{"compound": "VMnAl", "space_group": "P3m1, #156", "method": "DFT (r2SCAN)", "volume [Å³ per atom]": 13.7}